{"formula": "BaCr2S3", "sg": "Cmcm", "xc": "r²SCAN", "electric field gradient V_zz at Ba [×10²¹ V/m²]": 4.15, "quadrupole asymmetry parameter for barium": 0.57, "magnitude of the Ba quadrupole coupling constant [MHz]": 23.7, "highest zero-field quadrupole resonance frequency of the Ba nuclei [MHz]": 12.5, "electric field gradient V_zz at Cr [×10²¹ V/m²]": 2.47, "quadrupole asymmetry parameter for chromium": 0.47}
{"formula": "Ta6Co6Si", "sg": "R-3m", "xc": "the RPA on formation and cohesion (on r2SCAN's orbitals)", "cohesive energy E_coh from ACFDT-RPA [eV per atom]": 6.35}
{"formula": "BaAg2SiTe2Se2", "sg": "Fmm2", "xc": "r2SCAN+rVV10 shifted to the HSE06 gap", "computed absorption onset relative to the band gap [eV]": 0.99, "photon energy at which the direct absorption coefficient reaches 10 μm⁻¹ [eV]": 2.80, "coefficient of direct absorption for 589 nm light [per μm]": 0.47, "theoretical maximum power conversion efficiency of a 0.5 μm thick solar cell from direct absorption [%]": 10.6}
{"formula": "C18H20N2NiO4", "sg": "P-1", "xc": "r2SCAN+rVV10", "C 2p orbital occupancy per atom": 2.7, "DOS-weighted average of E − E_VBM over occupied C 2p states [eV]": -5.57, "O 2p orbital occupancy per atom": 4.5, "DOS-weighted average of E − E_VBM over occupied O 2p states [eV]": -5.46}
{"formula": "CsIrSe2", "sg": "P63/mmc", "xc": "PET-MAD-S 1.6 (machine-learned potential)", "C44 [GPa]": 25.51, "ν_VRH": 0.284, "longitudinal acoustic velocity (polycrystalline average) [km/s]": 3.571, "shear sound speed (polycrystalline) [km/s]": 1.960, "θ_D from the mean sound velocity [K]": 221.1}
{"formula": "CuIrF6", "sg": "C2/c", "xc": "r2SCAN+U", "electric field gradient V_zz at Cu [×10²¹ V/m²]": 26.7, "quadrupole asymmetry parameter for copper": 0.12, "magnitude of the Cu quadrupole coupling constant [MHz]": 142, "highest zero-field quadrupole resonance frequency of the Cu nuclei [MHz]": 71.1}
{"formula": "Ba6Y2W3O18", "sg": "R-3m", "xc": "r²SCAN", "remark": "without LO-TO splitting", "ω_max(Γ) [1/cm]": 849}
{"formula": "SrMgIrO6", "sg": "P312", "xc": "r²SCAN", "electric field gradient V_zz at Sr [×10²¹ V/m²]": -3.41, "quadrupole asymmetry parameter for strontium": 0.00, "magnitude of the Sr quadrupole coupling constant [MHz]": 25.2, "highest zero-field quadrupole resonance frequency of the Sr nuclei [MHz]": 4.19, "electric field gradient V_zz at Mg [×10²¹ V/m²]": 0.26, "quadrupole asymmetry parameter for magnesium": 0.00}
{"formula": "KYP4O12", "sg": "C2/c", "case": "at T = 300 K", "xc": "r²SCAN", "upper cut-off frequency enclosing 50% of the integrated spectral thermal conductivity κ(ω) [1/cm]": 64, "upper cut-off frequency enclosing 90% of the integrated spectral thermal conductivity κ(ω) [1/cm]": 454}
{"formula": "melt-quenched amorphous InSnHfOx (In:Sn:Hf = 76:17:7)", "xc": "r2SCAN with HSE06's shift", "remark": "a learned potential made the glass", "computed optical band gap (Tauc) [eV]": 2.280, "refractive index (633 nm)": 2.105}
{"formula": "zircon-type YAsO4", "xc": "MS2", "length of lattice vector a [Å]": 7.066, "cell length c [Å]": 6.289, "experiment": "a = 7.039, c = 6.272 Å (chernovite, single crystal)"}
{"formula": "LaY3Sc4O12", "sg": "Pm", "xc": "r²SCAN", "remark": "signs depend on the cell's orientation", "linear electro-optic coefficient r42 [pm/V]": -0.49, "linear electro-optic coefficient r23 [pm/V]": 0.48, "linear electro-optic coefficient r62 [pm/V]": 0.41, "linear electro-optic coefficient r21 [pm/V]": -0.36, "linear electro-optic coefficient r33 [pm/V]": -0.35, "linear electro-optic coefficient r13 [pm/V]": 0.28}
{"formula": "YCu7O12", "sg": "Im-3", "xc": "r2SCAN and PBEsol+U", "highest polar longitudinal optical phonon frequency [1/cm]": 632}
{"formula": "Ba2PrSbO6(10-10)", "sg": "R-3", "case": "3.5 Å thick film", "xc": "PBEsol+SOC", "magnetic moment per atom [μB/atom]": 0.19}
{"formula": "Y3Mg3Ir2Pt", "sg": "P-62m", "xc": "r²SCAN", "unscreened plasma energy of the conduction electrons [eV]": 3.04, "minimum unscreened plasma energy over polarizations [eV]": 2.64, "lowest volume plasmon energy E_p [eV]": 9.02, "plasmonic quality factor −ε_1/ε_2 at 633 nm": 0.30, "solar absorptivity of the opaque material [%]": 39, "light transmittance τ_v of a 10 nm layer [%]": 24}
{"formula": "SrZrO3", "sg": "Pnma", "case": "F on O's site, site 4c at 0.48 0.25 0.57", "xc": "HSE06", "remark": "further charges may be stable", "(+1/0) charge transition level above the VBM [eV]": 5.31, "donor ionization energy (+1/0) [eV]": 0.00}
{"formula": "Fe2CoGe", "sg": "P4/mmm", "xc": "r²SCAN", "mean Bader basin volume V_Bader of Fe [Å³]": 11.1, "mean Bader basin volume V_Bader of Co [Å³]": 11.7, "mean Bader basin volume V_Bader of Ge [Å³]": 14.9}
{"formula": "CsNaTcO4", "sg": "I-4", "xc": "r2SCAN+rVV10", "average technetium spin moment with its induced spin polarisation included [Bohr magnetons]": 1}
{"formula": "ordered Ba1.5Sr0.5HfReO6(310)", "sg": "Pn-3m", "xc": "r²SCAN", "remark": "may be polar", "surface energy σ [J/m^2]": 1.58}
{"formula": "NaCl-type YSe(001)", "case": "5.7 Å thick film", "xc": "r²SCAN", "surface energy σ [J/m^2]": 0.42}
{"formula": "K2Hg3Br8", "sg": "C2/m", "xc": "r2SCAN+rVV10", "E above hull [meV per atom]": 39, "cohesive energy per atom [eV per atom]": 2.19, "density ρ [g/cm^3]": 4.87, "DFT+SOC formation energy [eV per atom]": -0.957}
{"formula": "CaPt5Sb2", "sg": "Immm", "xc": "r²SCAN", "Pt–Sb nearest-neighbor distance [Å]": 2.55, "Ca–Pt nearest-neighbor distance [Å]": 3.30}
{"formula": "MgRuNi2C", "sg": "P4/mmm", "xc": "OFR2", "DOS within ~0.2 eV of E_F [states/eV per atom]": 0.299}
{"formula": "Sr7CaRh2O12", "sg": "R32", "xc": "PBEsol+U", "remark": "without LO-TO splitting", "ω_max(Γ) [1/cm]": 567}
{"formula": "B2PAs", "sg": "P-4m2", "case": "-0.75% biaxial strain in the (100) plane", "xc": "r²SCAN", "frequency of the lowest Γ-point optical mode (negative values denote imaginary frequencies) [1/cm]": 260.4}
{"formula": "Cs4AmO4", "sg": "C2/m", "xc": "r²SCAN", "Am–O nearest-neighbor distance [Å]": 2.16, "Cs–O nearest-neighbor distance [Å]": 2.74}
{"formula": "Ru2RhNiAl4", "sg": "Pmm2", "xc": "HSE06", "frequency of the lowest Γ-point optical mode (negative values denote imaginary frequencies) [1/cm]": 130.7}
{"formula": "interface of GaSb0.875As0.125 with Al0.8125In0.1875As (substrate: InP(001))", "xc": "HSE06+SOC", "conduction band lineup (Al0.8125In0.1875As measured from GaSb0.875As0.125) [eV]": -0.053, "valence band lineup (GaSb0.875As0.125 measured from Al0.8125In0.1875As) [eV]": 1.147, "computed E_g(GaSb0.875As0.125) [eV]": 0.659, "computed E_g(Al0.8125In0.1875As) [eV]": 1.753}
{"formula": "NaNiIO6", "sg": "P312", "case": "mobile holes (h⁺)", "xc": "r2SCAN+SOC", "remark": "The holes are so heavy that they may hop rather than move in bands, which the calculation assumes", "Seebeck coefficient at room temperature and a carrier concentration of 1e+18 cm⁻³ [uV/K]": 730, "Seebeck coefficient at room temperature and a carrier concentration of 1e+19 cm⁻³ [uV/K]": 532, "Seebeck coefficient at room temperature and a carrier concentration of 1e+20 cm⁻³ [uV/K]": 337, "Seebeck coefficient at room temperature and a carrier concentration of 1e+21 cm⁻³ [uV/K]": 168}
{"formula": "LaC", "sg": "C2/m", "xc": "r²SCAN", "average net Bader charge per La atom [e]": 1.32, "average net Bader charge per C atom [e]": -1.32}
{"formula": "Pt3Ag2Cu", "sg": "P-3m1", "case": "uniaxially strained by +1% along [11-20]", "xc": "PET-MAD-S 1.6 (machine-learned potential)", "frequency of the lowest Γ-point optical mode (negative values denote imaginary frequencies) [1/cm]": 28.89}
{"formula": "H2TeNF5", "sg": "P21", "xc": "GW (G0W0 from HSE06)", "computed min. direct gap [eV]": 7.279}